Simulation summary

| compound | space group | functional | result |
|---|---|---|---|
| Ag2ZnAl | Imm2 | DFT (r2SCAN) | unit cell volume 126.4 Å³; number of atoms in the cell 8 |
| Zn2NI | Pnma | r2SCAN+D3(BJ)-ATM | unit cell volume (16 atoms) 312.8 Å³ |
| LaBiTe | P4/nmm | r2SCAN+rVV10 | unit cell volume (6 atoms) 195.2 Å³ |
| Lu3C2Bi | P63/mmc | DFT (r2SCAN) | unit cell volume (12 atoms) 231.7 Å³ |
| tetragonal barium titanium oxide | - | DFT (PBEsol) | unit cell volume 63.27 Å³; number of formula units Z 1 |
| Mg2CdHg5Se2Te6 | P1 | PET-MAD-S 1.6+D3(BJ) (machine-learned potential) | unit cell volume 526.8 Å³; number of formula units Z 1; volume per atom 32.92 Å³ |
| La2TaSbO8 | C2 | DFT (PBEsol) | unit cell volume 328.1 Å³; number of atoms in the cell 24 |
| RbBiO2 | Pbcn | r2SCAN+rVV10 | unit cell volume (16 atoms) 325.1 Å³ |